Calculated properties

* KCdScCl$_6$ (#163): HSE calculated energy band gap 5.3 eV
* cubic Y$_2$O$_3$ (#206), Ge–Al defect pair (GeY–AlY): r²SCAN (remark: the host may rearrange around Al_Y–Ge_Y(+3)) trap level E$_t$ − E$_v$ (3+/2+) -0.23 eV
* Pb$_2$CuO$_2$F$_2$ (#139), lattice fixed to that of Ba$_2$CuO$_2$F$_2$: HSE (remark: without LO-TO splitting) ω$_{max}$(Γ) 536 cm-1
* MnSc$_2$HfS$_6$ (#146): r²SCAN electric field gradient V$_{zz}$ at Mn 0.53 ×10²¹ V/m², Mn-site field-gradient asymmetry parameter 0.00, absolute value of eQV_zz/h at the manganese nucleus 4.25 MHz, highest pure quadrupole resonance frequency of manganese 1.28 MHz, electric field gradient V$_{zz}$ at Hf -1.55 ×10²¹ V/m², Hf-site field-gradient asymmetry parameter 0.00